intermetallic Fe3Ir2Ni5 [P3m1] (+3% uniaxial deformation along [0001], cell otherwise fixed) was studied in DFT (r2SCAN), where its magnetic moment equals 1.30 μB per atom.
the vanadium manganese phosphide V5Mn4P4 [I4/m] was studied in DFT (r2SCAN), where its magnetic moment equals 0.00 μB per atom.
Within DFT (r2SCAN), the yttrium iron germanide YFe2Ge2 [I4/mmm] ((001) plane strained biaxially by +1.5%) (remark: doubtful: it relaxed to a cell whose proportions differ from the given one's by over 8%) is found to have a magnetic moment of 1.06 μB per atom.
Within DFT (r2SCAN), the nickel gallium silicide Ni9GaSi2 [P4/mmm] is found to have a magnetic moment of 0.12 μB per atom.
Within DFT (r2SCAN), ordered Ba0.5Sr0.5O [R-3m] is found to have a magnetic moment of 0.00 μB per atom.
Within DFT (r2SCAN), intermetallic UAu2Sn [R-3m] (uniaxial strain ∥ [1-100]: +2.25%) is found to have a magnetic moment of 0.00 μB per atom.
Within DFT (PBEsol), Mn2OSe [I-42d] (remark: not the ground state) is found to have a magnetic moment of 2.42 μB per atom.
EuHCl [P4/nmm] (uniaxial strain ∥ [110]: -1%) was studied in PBE0, where its magnetic moment equals 2.33 μB per atom.